{"formula": "Li2(OH)At", "sg": "Pnma", "xc": "r²SCAN shifted to the HSE06 gap with spin–orbit coupling", "refractive index at long wavelengths": 1.79, "electronic permittivity": 3.21, "refractive index at 589 nm": 1.85, "birefringence at long wavelengths": 0.058, "birefringence at 589 nm": 0.063, "Abbe number": 18}
{"formula": "CoInF5", "sg": "C2/c", "xc": "r²SCAN+U", "mean spins with what they induce (Co) [μB]": 3}
{"formula": "Ba3Sb4", "sg": "Fdd2", "xc": "r²SCAN+rVV10", "hole mass (along a) [m_e]": 0.98, "hole mass (along c) [m_e]": 1.3, "hole mass (along b) [m_e]": 5.0}
{"formula": "Pb4S3Se", "sg": "Pmmn", "xc": "GGA-PBEsol", "hole mass (harmonic mean over directions) [m_e]": 0.423}
{"formula": "Sc3Hf5N8", "sg": "R-3m", "xc": "r²SCAN", "bulk modulus [GPa]": 254}
{"formula": "TiVAl2", "sg": "I4/mmm", "xc": "r²SCAN", "reflectance (450 nm) [%]": 54, "reflectance (550 nm) [%]": 53, "reflectance (633 nm) [%]": 52, "reflectance (650 nm) [%]": 53}
{"formula": "Li2Ga2Se3S", "sg": "C2", "xc": "r²SCAN", "hole mass (at 12° from a) [m_e]": 0.41, "hole mass (along b) [m_e]": 1.2, "hole mass (at 12° from the normal to the ab plane) [m_e]": 2.2}
{"formula": "In3GaTe2Se2", "sg": "R3m", "case": "-2.4% biaxial strain in the (0001) plane", "xc": "HSE06+D3", "computed smallest direct gap [eV]": 0.884, "energy relative to the unstrained cell [meV/atom]": 8.818, "mean in-plane stress, positive in tension [GPa]": -1.938}